Simulation summary

r²SCAN run on Bi3O5 (C2/m) (remark: has imaginary modes; may be too low, without LO-TO splitting) finished: highest phonon frequency = 552 cm-1
r²SCAN run on DyNiSb (F-43m) finished: highest phonon frequency = 189 cm-1, highest longitudinal phonon frequency at gamma = 189 cm-1, mean phonon frequency = 139 cm-1, Debye temperature of the mean phonon frequency = 266 K, widest phonon gap = 0 cm-1, zero point energy = 25.8 meV/atom
r²SCAN+rVV10 run on triclinic SeF (P1) finished: highest phonon frequency = 696 cm-1, highest longitudinal phonon frequency at gamma = 696 cm-1
r²SCAN+rVV10 run on orthorhombic Al2Se2S (Imm2) finished: highest phonon frequency = 545 cm-1, highest longitudinal phonon frequency at gamma = 545 cm-1, mean phonon frequency = 236 cm-1, Debye temperature of the mean phonon frequency = 454 K, widest phonon gap = 81 cm-1, zero point energy = 44.0 meV/atom
r²SCAN run on hexagonal Sr6GaN5 (strontium gallium nitride) (P63/mcm) finished: highest phonon frequency = 656 cm-1, mean phonon frequency = 231 cm-1, Debye temperature of the mean phonon frequency = 443 K, widest phonon gap = 110 cm-1, zero point energy = 43.0 meV/atom, isochoric specific heat at 298 K = 0.396 J/(g K)
r²SCAN run on monoclinic IrO2F (Cc) (remark: may be too low, without LO-TO splitting) finished: highest phonon frequency = 793 cm-1
r²SCAN run on monoclinic FePS (P21/c) finished: highest phonon frequency = 507 cm-1, highest longitudinal phonon frequency at gamma = 507 cm-1, mean phonon frequency = 337 cm-1, Debye temperature of the mean phonon frequency = 647 K, widest phonon gap = 0 cm-1, zero point energy = 62.7 meV/atom
r²SCAN+rVV10 run on rhombohedral ordered Hg0.8Zn0.2Te (R3m) (remark: may be too low, without LO-TO splitting) finished: highest phonon frequency = 183 cm-1
r²SCAN run on orthorhombic Y3O4Br (Cmcm) finished: highest phonon frequency = 644 cm-1, highest longitudinal phonon frequency at gamma = 628 cm-1, mean phonon frequency = 291 cm-1, Debye temperature of the mean phonon frequency = 558 K, widest phonon gap = 0 cm-1, zero point energy = 54.1 meV/atom
r²SCAN+rVV10 run on tetragonal SrMnGe (strontium manganese germanide) (P4/nmm) (remark: may be too low, without LO-TO splitting) finished: highest phonon frequency = 219 cm-1
r²SCAN run on CuBSeS (I212121) finished: highest phonon frequency = 682 cm-1, highest longitudinal phonon frequency at gamma = 654 cm-1, mean phonon frequency = 297 cm-1, Debye temperature of the mean phonon frequency = 570 K, widest phonon gap = 135 cm-1, zero point energy = 55.3 meV/atom
r²SCAN run on monoclinic Mg5CdO6 (magnesium cadmium oxide) (C2/m) finished: highest phonon frequency = 684 cm-1, highest longitudinal phonon frequency at gamma = 684 cm-1, mean phonon frequency = 358 cm-1, Debye temperature of the mean phonon frequency = 686 K, widest phonon gap = 12 cm-1, zero point energy = 66.5 meV/atom